{"compound": "Ba2O(SO4)", "space_group": "C2/m", "method": "r²SCAN shifted to the HSE06 gap", "onset of direct absorption at 1 per μm [eV]": 5.72, "computed onset above band gap [eV]": 0.77, "onset of direct absorption at 10 per μm [eV]": 6.40, "direct absorption at 589 nm [per μm]": 0.00, "efficiency of an ideal solar cell 0.5 μm thick by direct absorption [%]": 0.0}
{"compound": "MgScGaCl6", "space_group": "P-31c", "method": "r²SCAN+rVV10 shifted to the HSE06 gap", "onset of direct absorption at 1 per μm [eV]": 4.06, "computed onset above band gap [eV]": 0.28, "onset of direct absorption at 10 per μm [eV]": 4.17, "direct absorption at 589 nm [per μm]": 0.00, "efficiency of an ideal solar cell 0.5 μm thick by direct absorption [%]": 0.0}
{"compound": "LiAlSnO4", "space_group": "Imma", "method": "r²SCAN shifted to the HSE06 gap", "onset of direct absorption at 1 per μm [eV]": 5.18, "computed onset above band gap [eV]": 0.31, "onset of direct absorption at 10 per μm [eV]": 5.78, "direct absorption at 589 nm [per μm]": 0.00, "efficiency of an ideal solar cell 0.5 μm thick by direct absorption [%]": 0.0}
{"compound": "BaTi2TeO8", "space_group": "C2/m", "method": "r²SCAN shifted to the HSE06 gap", "onset of direct absorption at 1 per μm [eV]": 5.16, "computed onset above band gap [eV]": 0.23, "onset of direct absorption at 10 per μm [eV]": 6.09, "direct absorption at 589 nm [per μm]": 0.00, "efficiency of an ideal solar cell 0.5 μm thick by direct absorption [%]": 0.0}
{"compound": "C28H30MnN4O8", "space_group": "P-1", "method": "r²SCAN+rVV10 shifted to the HSE06 gap", "onset of direct absorption at 1 per μm [eV]": 3.58, "computed onset above band gap [eV]": 0.81, "onset of direct absorption at 10 per μm [eV]": 5.68, "direct absorption at 589 nm [per μm]": 0.00, "efficiency of an ideal solar cell 0.5 μm thick by direct absorption [%]": 1.4}
{"compound": "InNb(PO4)2(SO4)", "space_group": "Cc", "method": "r²SCAN shifted to the HSE06 gap", "onset of direct absorption at 1 per μm [eV]": 4.36, "computed onset above band gap [eV]": 0.06, "onset of direct absorption at 10 per μm [eV]": 4.73, "direct absorption at 589 nm [per μm]": 0.00, "efficiency of an ideal solar cell 0.5 μm thick by direct absorption [%]": 0.0}
{"compound": "PbUO4", "space_group": "C2/c", "method": "r²SCAN shifted to the HSE06 gap", "onset of direct absorption at 1 per μm [eV]": 3.92, "computed onset above band gap [eV]": 0.24, "onset of direct absorption at 10 per μm [eV]": 4.34, "direct absorption at 589 nm [per μm]": 0.00, "efficiency of an ideal solar cell 0.5 μm thick by direct absorption [%]": 0.2}
{"compound": "K2LiTbCl6", "space_group": "P21/c", "method": "r²SCAN+rVV10 shifted to the HSE06 gap", "remark": "4f levels left out", "onset of direct absorption at 1 per μm [eV]": 6.80, "computed onset above band gap [eV]": 0.03, "onset of direct absorption at 10 per μm [eV]": 6.87, "direct absorption at 589 nm [per μm]": 0.00, "efficiency of an ideal solar cell 0.5 μm thick by direct absorption [%]": 0.0}
{"compound": "Cu2OF2", "space_group": "Fddd", "method": "r²SCAN shifted to the HSE06 gap", "onset of direct absorption at 1 per μm [eV]": 4.24, "computed onset above band gap [eV]": 0.12, "onset of direct absorption at 10 per μm [eV]": 4.38, "direct absorption at 589 nm [per μm]": 0.00, "efficiency of an ideal solar cell 0.5 μm thick by direct absorption [%]": 0.0}
{"compound": "K3Mn2SnCl9", "space_group": "P-3m1", "method": "r²SCAN+U+rVV10 shifted to the HSE06 gap", "onset of direct absorption at 1 per μm [eV]": 4.00, "computed onset above band gap [eV]": 0.13, "onset of direct absorption at 10 per μm [eV]": 4.11, "direct absorption at 589 nm [per μm]": 0.00, "efficiency of an ideal solar cell 0.5 μm thick by direct absorption [%]": 0.0}
{"compound": "C5H11Cl2NO2PtS", "space_group": "P1", "method": "r²SCAN+rVV10 shifted to the HSE06 gap", "onset of direct absorption at 1 per μm [eV]": 4.53, "computed onset above band gap [eV]": 0.05, "direct absorption at 589 nm [per μm]": 0.00, "efficiency of an ideal solar cell 0.5 μm thick by direct absorption [%]": 0.0}
{"compound": "Zn2NiWO6", "space_group": "P21/c", "method": "r²SCAN+U shifted to the HSE06 gap", "onset of direct absorption at 1 per μm [eV]": 3.72, "computed onset above band gap [eV]": 0.12, "onset of direct absorption at 10 per μm [eV]": 4.08, "direct absorption at 589 nm [per μm]": 0.00, "efficiency of an ideal solar cell 0.5 μm thick by direct absorption [%]": 0.5}
{"compound": "VSb(SeO3)4", "space_group": "P21/c", "method": "r²SCAN shifted to the HSE06 gap", "onset of direct absorption at 1 per μm [eV]": 3.01, "computed onset above band gap [eV]": 0.15, "onset of direct absorption at 10 per μm [eV]": 5.58, "direct absorption at 589 nm [per μm]": 0.00, "efficiency of an ideal solar cell 0.5 μm thick by direct absorption [%]": 3.6}
{"compound": "Cs3SbS4", "space_group": "Pnma", "method": "r²SCAN+rVV10 shifted to the HSE06 gap", "onset of direct absorption at 1 per μm [eV]": 3.63, "computed onset above band gap [eV]": 0.21, "onset of direct absorption at 10 per μm [eV]": 3.78, "direct absorption at 589 nm [per μm]": 0.00, "efficiency of an ideal solar cell 0.5 μm thick by direct absorption [%]": 0.8}
{"compound": "CaCrP2O7", "space_group": "P21/c", "method": "r²SCAN+U shifted to the HSE06 gap", "onset of direct absorption at 1 per μm [eV]": 3.96, "computed onset above band gap [eV]": 0.04, "onset of direct absorption at 10 per μm [eV]": 7.67, "direct absorption at 589 nm [per μm]": 0.00, "efficiency of an ideal solar cell 0.5 μm thick by direct absorption [%]": 0.0}
{"compound": "BaSr11Al4O16F4", "space_group": "P422", "method": "r²SCAN shifted to the HSE06 gap", "onset of direct absorption at 1 per μm [eV]": 6.36, "computed onset above band gap [eV]": 0.40, "onset of direct absorption at 10 per μm [eV]": 7.09, "direct absorption at 589 nm [per μm]": 0.00, "efficiency of an ideal solar cell 0.5 μm thick by direct absorption [%]": 0.0}
{"compound": "KLi2CeBr6", "space_group": "R3", "method": "r²SCAN+U shifted to the HSE06 gap", "onset of direct absorption at 1 per μm [eV]": 6.06, "computed onset above band gap [eV]": 1.23, "onset of direct absorption at 10 per μm [eV]": 6.96, "direct absorption at 589 nm [per μm]": 0.00, "efficiency of an ideal solar cell 0.5 μm thick by direct absorption [%]": 0.0}
{"compound": "K3EuGe3O8(OH)2", "space_group": "Pnma", "method": "r²SCAN shifted to the HSE06 gap", "onset of direct absorption at 1 per μm [eV]": 4.25, "computed onset above band gap [eV]": 0.12, "onset of direct absorption at 10 per μm [eV]": 4.30, "direct absorption at 589 nm [per μm]": 0.00, "efficiency of an ideal solar cell 0.5 μm thick by direct absorption [%]": 0.0}
{"compound": "Rb2Sn2Ge2O7", "space_group": "P-3m1", "method": "r²SCAN shifted to the HSE06 gap", "onset of direct absorption at 1 per μm [eV]": 4.10, "computed onset above band gap [eV]": 0.61, "onset of direct absorption at 10 per μm [eV]": 4.16, "direct absorption at 589 nm [per μm]": 0.00, "efficiency of an ideal solar cell 0.5 μm thick by direct absorption [%]": 0.0}
{"compound": "Co2P2O7", "space_group": "P-1", "method": "r²SCAN+U shifted to the HSE06 gap", "onset of direct absorption at 1 per μm [eV]": 4.99, "computed onset above band gap [eV]": 0.12, "onset of direct absorption at 10 per μm [eV]": 6.28, "direct absorption at 589 nm [per μm]": 0.00, "efficiency of an ideal solar cell 0.5 μm thick by direct absorption [%]": 0.0}
{"compound": "CsKPtF6", "space_group": "P-31c", "method": "r²SCAN shifted to the HSE06 gap", "onset of direct absorption at 1 per μm [eV]": 5.17, "computed onset above band gap [eV]": 0.03, "onset of direct absorption at 10 per μm [eV]": 7.67, "direct absorption at 589 nm [per μm]": 0.00, "efficiency of an ideal solar cell 0.5 μm thick by direct absorption [%]": 0.0}
{"compound": "scheelite-type KTcO4", "space_group": "I41/a", "method": "r²SCAN shifted to the HSE06 gap", "onset of direct absorption at 1 per μm [eV]": 4.92, "computed onset above band gap [eV]": 0.14, "onset of direct absorption at 10 per μm [eV]": 4.99, "direct absorption at 589 nm [per μm]": 0.00, "efficiency of an ideal solar cell 0.5 μm thick by direct absorption [%]": 0.0}
{"compound": "SrZnOS", "space_group": "P63mc", "method": "r²SCAN shifted to the HSE06 gap", "onset of direct absorption at 1 per μm [eV]": 3.84, "computed onset above band gap [eV]": 0.02, "onset of direct absorption at 10 per μm [eV]": 4.45, "direct absorption at 589 nm [per μm]": 0.00, "efficiency of an ideal solar cell 0.5 μm thick by direct absorption [%]": 0.2}
{"compound": "CaHAt2", "space_group": "P-1", "method": "r²SCAN+rVV10 shifted to the HSE06 gap", "onset of direct absorption at 1 per μm [eV]": 4.64, "computed onset above band gap [eV]": 0.23, "onset of direct absorption at 10 per μm [eV]": 4.93, "direct absorption at 589 nm [per μm]": 0.00, "efficiency of an ideal solar cell 0.5 μm thick by direct absorption [%]": 0.0}
{"compound": "C8H14O4", "space_group": "P1", "method": "r²SCAN+rVV10 shifted to the HSE06 gap", "onset of direct absorption at 1 per μm [eV]": 7.03, "computed onset above band gap [eV]": 0.15, "onset of direct absorption at 10 per μm [eV]": 7.98, "direct absorption at 589 nm [per μm]": 0.00, "efficiency of an ideal solar cell 0.5 μm thick by direct absorption [%]": 0.0}
{"compound": "Ba6Bi2Te3O18", "space_group": "Immm", "method": "r²SCAN shifted to the HSE06 gap", "onset of direct absorption at 1 per μm [eV]": 3.82, "computed onset above band gap [eV]": 0.66, "onset of direct absorption at 10 per μm [eV]": 4.10, "direct absorption at 589 nm [per μm]": 0.00, "efficiency of an ideal solar cell 0.5 μm thick by direct absorption [%]": 0.3}
{"compound": "Cs5TlBr6", "space_group": "C2/m", "method": "r²SCAN shifted to the HSE06 gap + SOC", "onset of direct absorption at 1 per μm [eV]": 4.75, "computed onset above band gap [eV]": 0.00, "onset of direct absorption at 10 per μm [eV]": 4.75, "direct absorption at 589 nm [per μm]": 0.00, "efficiency of an ideal solar cell 0.5 μm thick by direct absorption [%]": 0.0}
{"compound": "C8H16CdCl4N6", "space_group": "P-1", "method": "r²SCAN+rVV10 shifted to the HSE06 gap", "onset of direct absorption at 1 per μm [eV]": 5.15, "computed onset above band gap [eV]": 0.26, "onset of direct absorption at 10 per μm [eV]": 6.63, "direct absorption at 589 nm [per μm]": 0.00, "efficiency of an ideal solar cell 0.5 μm thick by direct absorption [%]": 0.0}
{"compound": "Ba4Zn3F14", "space_group": "P-62m", "method": "r²SCAN shifted to the HSE06 gap", "onset of direct absorption at 1 per μm [eV]": 7.98, "computed onset above band gap [eV]": 0.55, "onset of direct absorption at 10 per μm [eV]": 8.70, "direct absorption at 589 nm [per μm]": 0.00, "efficiency of an ideal solar cell 0.5 μm thick by direct absorption [%]": 0.0}
{"compound": "BaHgCdBr6", "space_group": "P312", "method": "r²SCAN+rVV10 shifted to the HSE06 gap", "onset of direct absorption at 1 per μm [eV]": 3.70, "computed onset above band gap [eV]": 0.38, "onset of direct absorption at 10 per μm [eV]": 4.11, "direct absorption at 589 nm [per μm]": 0.00, "efficiency of an ideal solar cell 0.5 μm thick by direct absorption [%]": 0.7}
{"compound": "Rb2KVF6", "space_group": "C2/m", "method": "r²SCAN+U shifted to the HSE06 gap", "onset of direct absorption at 1 per μm [eV]": 7.57, "computed onset above band gap [eV]": 3.89, "onset of direct absorption at 10 per μm [eV]": 7.67, "direct absorption at 589 nm [per μm]": 0.00, "efficiency of an ideal solar cell 0.5 μm thick by direct absorption [%]": 0.1}
{"compound": "CsAg(NO3)2", "space_group": "C2/m", "method": "r²SCAN shifted to the HSE06 gap", "onset of direct absorption at 1 per μm [eV]": 4.64, "computed onset above band gap [eV]": 0.15, "direct absorption at 589 nm [per μm]": 0.00, "efficiency of an ideal solar cell 0.5 μm thick by direct absorption [%]": 0.0}